DFT results

Formula	Space group	Theory	Remark	Weiss temperature θW [K]
MnPbCs2Br6	P-3m1	r2SCAN+U+rVV10	-	-6.3
ZrMoCr4	F-43m	r2SCAN	The state that began with all its spins parallel has lost its moments, and lies 2.7 meV per spin above this order in r2SCAN, which is far less than parallel spins do in the model. So its spins don't follow the model, and none of these values can be relied on	-752
Cu3B7O13I	F-43c	r2SCAN+U	-	-19
RuBi2O5	P2_1/c	r2SCAN	-	-415
AcMn2PaO8	I-4	r2SCAN+U	-	-0.081
Ni3W2Si	P6_3/mmc	r2SCAN	-	301
Cr2Ba3S6	R-3c	r2SCAN	-	-104
GdCsTeS	P-6m2	r2SCAN+rVV10	-	-8.1
Zn2FeP2O8	P-1	r2SCAN+U	-	-0.028
CuBa2TeO6	I4/mmm	r2SCAN	-	-59
Bi2Ti6N	P-3m1	r2SCAN	-	-4.5
KNaFe2Cl8	C2/m	r2SCAN+U+rVV10	-	-6.5
GdMoO4Cl	C2/m	r2SCAN	-	-0.43
GaFeF6	R-3	r2SCAN+U	-	-26
WO2F	Pc	r2SCAN+U	-	165
RhCuO3	Cmmm	r2SCAN	-	86
K4Na2FeH3F12	P2	r2SCAN+U	-	-1.7
MoGd6O12	R-3	r2SCAN	-	-25
FeLiBO3	P1	r2SCAN+U	-	-5.2
ZrMnF6	C2/m	r2SCAN+U+rVV10	-	-1.2
FeLa2CaO6	C2/m	r2SCAN+U	-	-24
LiYMo3O8	P3m1	r2SCAN	-	-794
MnVF5·2H2O	Imma	r2SCAN+U	-	-9.7
W4Zn3CuO16	P2	r2SCAN+U	-	-1.7